DFT results

r2SCAN gives ThTc (#63) a unit-cell volume of 184.7 Å³ and a number of atoms in the cell of 8.
LDA predicts that HfPtCuIn (F-43m) has a unit-cell volume of 259.5 Å³ and a number of atoms in the cell of 16.
r2SCAN gives CaPd2P2 (#129) a unit-cell volume (Z = 2) of 172.3 Å³.
r2SCAN gives K2CrCl4 (#14) a unit cell volume (Z = 2) of 389.1 Å³.
r2SCAN predicts that YVB4 (#191) has a cell volume V of 57.90 Å³ and a number of atoms in the cell of 6.
r²SCAN+rVV10 gives RbCdBr3 (#62) a unit cell volume of 615.0 Å³ and a number of formula units Z of 4.
MACE-MPA-0 (machine-learned potential) predicts that ScAl2N3 (P3m1) has a unit cell volume (Z = 1) of 71.94 Å³ and a volume per atom of 11.99 Å³.
r²SCAN+rVV10 predicts that Li3As (#191) has a volume of the conventional unit cell of 85.31 Å³, a number of formula units Z of 1 and a volume per atom of 21.33 Å³.
r2SCAN predicts that PtNi2Cu3 (#156) (remark: doubtful) has a volume of the unit cell (6 atoms) of 72.34 Å³.
PBE gives L11 PtAg (R-3m) a cell volume V (hexagonal axes) of 98.38 Å³, a number of formula units Z of 3 and a volume per atom of 16.40 Å³.
r²SCAN+rVV10 gives K2Se2 (#189) a cell volume V (12 atoms) of 406.0 Å³ and a volume per atom of 33.83 Å³.
r2SCAN predicts that BiSb6As (#160) has a unit cell volume (hexagonal axes) of 749.9 Å³ and a number of atoms in the cell of 24.
r2SCAN gives TaAuAl (#91) a cell volume (12 atoms) of 195.1 Å³.
PBEsol predicts that WSiC2 (P-4m2) has a volume of the conventional unit cell (4 atoms) of 46.84 Å³.
r2SCAN predicts that LaPdZn (#62) has a unit cell volume (Z = 4) of 258.4 Å³.
r2SCAN predicts that chalcopyrite CdSiAs2 has a unit cell volume (16 atoms) of 382.6 Å³.